At the r2SCAN level, tetragonal Au3AgSr2Ge4 (P-4m2) shows a field gradient Vzz (Sr) of 2.22 ×10²¹ V/m², a field gradient's asymmetry (Sr) of 0.06, a quadrupole coupling size (Sr) of 16.3 MHz, a highest NQR line (Sr) of 2.72 MHz, a field gradient Vzz (Ag) of -1.23 ×10²¹ V/m² and a field gradient's asymmetry (Ag) of 0.00.